monoclinic Nb1 Ni1 Si4 Zr2 in Pm
functional: PBE
volume of the unit cell (8 atoms): 127.1 Å³